Simulation summary

C₁₃H₇Cl₃O₃ (space group P1̄) / r²SCAN+rVV10 shifted to the HSE06 gap / principal refractive index at 589 nm (43° from b) 1.63 / refractive index at 589 nm in a direction 36° from the a axis 1.99 / principal refractive index at 589 nm (52° from b) 2.21
Cs₃Pr₂PmS₆ (space group C2/m), substitutional zirconium on the promethium site / r²SCAN+rVV10 with HSE06 band edges (remark: further charges may be stable) / emission FWHM at 300 K for hole capture in charge state 0 0.32 eV
Ba₃(AsO₄)₂ (barium arsenate) (space group R3̄m), oxygen interstitial, in the growth regime where the defect forms most readily / r²SCAN with HSE06 band edges (remark: further charges may be stable) / E_f(q = +1, E_F = E_VBM) 1.16 eV / E_f(q = 0, E_F = E_VBM) 2.62 eV / E_f(q = -1, E_F = E_VBM) 5.57 eV / E_f(q = -2, E_F = E_VBM) 8.68 eV
Ti₄AsN₂S (space group P6̄m2) / DFT (r2SCAN) / elastic shear modulus 129 GPa / Young's modulus 316 GPa / Poisson coefficient 0.23 / ρ_calc 5.43 g/cm^3 / inverse volume compressibility 192 GPa / elastic anisotropy index Aᵁ 0.09
Mg₂RuO₄ (space group P4₁22) / DFT (r2SCAN) / ρ_calc 4.69 g/cm^3 / energy above the lowest-energy combination of other phases 35 meV per atom / atomization energy per atom 5.19 eV atom⁻¹
C₁₀H₇ClN₄ (space group P1̄) / r²SCAN+rVV10 shifted to the HSE06 gap / refractive index n (λ → ∞) 1.91 / high-frequency dielectric constant 3.64 / n(589 nm) 1.99 / long-wavelength birefringence 0.568 / birefringence Δn at 589 nm 0.675 / Abbe value 15
Ca₆Mg₇H₂₆ (space group C2/m) / hybrid DFT (HSE06) / computed minimum direct band gap 3.97 eV
Sc2S (space group P63/mmc) / DFT (r2SCAN) / D(E_F) 0.67 per eV per atom
Sc₂P (space group P4/nmm) / DFT (PBEsol) / lowest q = 0 optical phonon frequency ν_opt (minus sign if imaginary) 170.8 cm-1 / ρ_ab (phonon-limited, 300 K) 26.23 μΩ-cm / phonon resistivity ρ_ph parallel to c at T = 300 K 175.3 μΩ-cm / electron-phonon coupling strength λ 0.301 / average distance an electron travels between collisions at 300 K 4.437 nm
Fe₂CoNi₃ (space group Cmmm) / DFT (r2SCAN) / C44 116 GPa / C55 127 GPa / C66 168 GPa
Cs2PbSn2Se4 (space group C2/m) / r²SCAN+rVV10 / formation energy from the elements -0.88 eV atom⁻¹
Sr₂NiPdIn₄ (space group Amm2) / DFT (r2SCAN) / ħω_p 3.89 eV / RMS Fermi velocity 5.83 ×10⁵ m/s / product of resistivity and mean free path 20.4 ×10⁻¹⁶ Ω m² / lowest plasma frequency ω_p 3.44 eV / max. plasma freq. 4.14 eV / best-axis ρλ 18.7 ×10⁻¹⁶ Ω m²